Crystal	Space group	Case	Theory	Remark	E<sub>form</sub> [eV]
Bi<sub>3</sub>SbTe<sub>6</sub>	R-3m, no. 166	neutral vacancy on the Te sublattice, 18h site at (0.16, 0.84, 0.55), Te-rich conditions	r²SCAN+rVV10	-	1.69
In<sub>5</sub>GaP<sub>5</sub>Sb	Pmm2, no. 25	neutral vacancy on the In sublattice (site 2 of 5), pure-element reservoirs, 24-atom supercell	LDA	doubtful: it includes the strain energy of another functional's geometry	2.56
Ba2Pt3	C2/c	neutral Pt interstitial, 30-atom cell, Ba-rich	HSE	doubtful: it includes the strain energy of another functional's geometry	2.74
VCr<sub>2</sub>AlB<sub>4</sub>	Pmmm, no. 47	neutral O at an interstitial site, pure-element reservoirs, 32-atom supercell	r²SCAN+rVV10	-	-1.64
Ni<sub>2</sub>In<sub>3</sub>	P-3m1, no. 164	neutral vacancy on the Ni sublattice, Ni-rich chemical potentials	r²SCAN	-	0.55
Ba<sub>3</sub>SbBO<sub>3</sub>	P6<sub>3</sub>/mmc, no. 194	neutral vacancy on the O sublattice, O-rich chemical potentials	r²SCAN+rVV10	-	6.66
In<sub>3</sub>AlP<sub>3</sub>As	Pmm2, no. 25	neutral vacancy on the Al sublattice, pure-element reservoirs, 32-atom supercell	r²SCAN	-	5.28
Nb<sub>6</sub>RuAu	Pm-3, no. 200	neutral antisite Au on the Ru sublattice, pure-element reservoirs, 32-atom supercell	LDA	doubtful: it includes the strain energy of another functional's geometry	0.07
AuSbS2	P-1	neutral S vacancy (site 2 of 2), 32-atom cell, from the pure elements	r²SCAN+D3(BJ)	-	1.67
Hf3N4	Imma	neutral N vacancy, N-rich	GGA-PBEsol	-	3.13
Hf<sub>2</sub>N	P-3m1, no. 164	neutral vacancy on the N sublattice, N-rich chemical potentials	r²SCAN	-	4.11
Nb<sub>7</sub>Mo	P4/mmm, no. 123	neutral vacancy on the Nb sublattice (site 4 of 4), Mo-rich environment, 32 atoms per supercell	PET-MAD-S 1.6 (machine-learned potential)	-	3.58
La<sub>4</sub>MnOS<sub>6</sub>	P6<sub>3</sub>mc, no. 186	neutral vacancy on the S sublattice (3-fold site), pure-element reservoirs, 24-atom supercell	HSE	not the ground state; doubtful: it includes the strain energy of another functional's geometry	4.39
IrAl<sub>2</sub>O<sub>6</sub>	P4<sub>2</sub>/mnm, no. 136	neutral antisite Al on the Ir sublattice, pure-element reservoirs, 36-atom supercell	rMS-RPBEl	doubtful: it includes the strain energy of another functional's geometry	-3.54
BaMg2PtSi	I4mm	neutral Mg vacancy, 25-atom cell, from the pure elements	r²SCAN+SOC	doubtful: it includes the strain energy of another functional's geometry	1.98
Ga<sub>2</sub>Al<sub>5</sub>P<sub>4</sub>As<sub>3</sub>	R3m, no. 160	neutral vacancy on the Al sublattice (site 1 of 5), pure-element reservoirs, 42-atom supercell	HSE	doubtful: it includes the strain energy of another functional's geometry	5.67
Heusler MgNi2In	Fm-3m	neutral Mg vacancy, Mg-rich	r²SCAN	ends as Ni on Mg's site beside a vacancy of Ni	1.00
ordered In<sub>0.8</sub>Ga<sub>0.2</sub>	P4/nbm, no. 125	neutral vacancy on the Ga sublattice, Ga-rich chemical potentials	r²SCAN	-	0.19
RhZn<sub>2</sub>Ga	P4/mmm, no. 123	neutral vacancy on the Zn sublattice, pure-element reservoirs, 32-atom supercell	GGA-PBEsol	doubtful	0.50
ZnRu<sub>4</sub>O<sub>10</sub>	P4<sub>2</sub>/mnm, no. 136	neutral vacancy on the O sublattice, O-rich chemical potentials	r²SCAN	-	2.99
Bi<sub>4</sub>MgTe<sub>7</sub>	P-3m1, no. 164	neutral vacancy on the Te sublattice, Te-rich chemical potentials	r²SCAN+rVV10	-	1.79
Al5Sb3Te3	Cm	neutral Te vacancy, Te-rich	r²SCAN+rVV10	-	3.10
Y<sub>2</sub>ScInN<sub>4</sub>	C2/m, no. 12	neutral vacancy on the Y sublattice (site 2 of 2), pure-element reservoirs, 32-atom supercell	HSE	doubtful: it includes the strain energy of another functional's geometry	9.72
InAlAsSb	Cm, no. 8	neutral vacancy on the In sublattice (next to 3 As and 1 Sb), pure-element reservoirs, 32-atom supercell	r²SCAN	doubtful	3.39
Cd<sub>6</sub>SSe<sub>5</sub>	Cmmm, no. 65	neutral vacancy on the Cd sublattice (site 2 of 4), pure-element reservoirs, 24-atom supercell	HSE	doubtful: it includes the strain energy of another functional's geometry	3.23
Ta<sub>5</sub>N<sub>6</sub>	P6<sub>3</sub>/mcm, no. 193	neutral vacancy on the Ta sublattice, Wyckoff 4d, x = 1/3, y = 2/3, z = 0, tantalum-rich growth	r²SCAN	-	-0.17
Hf<sub>2</sub>CoNi<sub>3</sub>Si<sub>4</sub>	P-4m2, no. 115	neutral vacancy on the Hf sublattice, pure-element reservoirs, 40-atom supercell	r²SCAN+rVV10	doubtful: it includes the strain energy of another functional's geometry	4.31
FeCo<sub>3</sub>	P4/mmm, no. 123	neutral vacancy on the Fe sublattice, Fe-rich chemical potentials	r²SCAN	-	2.53
TiW<sub>3</sub>N<sub>4</sub>	Imm2, no. 44	neutral N self-interstitial, pure-element reservoirs, 32-atom supercell	GGA-PBEsol	-	3.95
Cd<sub>3</sub>ZnSe<sub>2</sub>Te<sub>2</sub>	Pmm2, no. 25	neutral Te self-interstitial, pure-element reservoirs, 32-atom supercell	GGA-PBEsol	-	1.58
TiCuSb	I4/mmm, no. 139	neutral Cu self-interstitial, pure-element reservoirs, 30-atom supercell	GGA-PBEsol	-	1.39
Sr<sub>6</sub>GaN<sub>5</sub>	P6<sub>3</sub>/mcm, no. 193	neutral vacancy on the N sublattice, 6g site at (0.72, 0, 0.25), under N-rich conditions	r²SCAN	-	1.28